amorphous Si93H7 at 2.188 g/cm³; r2SCAN+rVV10 (remark: a learned potential made the glass); E: 103.674 GPa; mean bond length ⟨d⟩: 2.365 Å; energy of formation from the elements: 0.260 eV per atom; pressure: -1.079 GPa
melt-quenched amorphous C53H47 (mass density 2.201 g cm⁻³); r2SCAN+rVV10 (remark: a learned potential made the glass); E: 257 GPa; mean coordination number: 3.72; mean bond length ⟨d⟩: 1.502 Å; energy of formation from the elements: 0.170 eV per atom; pressure: 23 GPa
melt-quenched amorphous Si62C38 (mass density 2.430 g cm⁻³); r2SCAN+rVV10 (remark: a learned potential made the glass); E: 171 GPa; mean bond length ⟨d⟩: 2.034 Å; energy of formation from the elements: 0.266 eV per atom; pressure: -6.9 GPa
amorphous C44Si29N19H8 at 2.088 g/cm³; r2SCAN+rVV10 (remark: a learned potential made the glass); E: 134 GPa; mean coordination number: 3.28; mean bond length ⟨d⟩: 1.727 Å; energy of formation from the elements: 0.0665 eV per atom; pressure: -3.3 GPa
melt-quenched amorphous Si58H22C20 (mass density 1.937 g cm⁻³); r2SCAN+rVV10 (remark: a learned potential made the glass); E: 76.871 GPa; mean bond length ⟨d⟩: 2.139 Å; energy of formation from the elements: 0.221 eV per atom; pressure: -2.102 GPa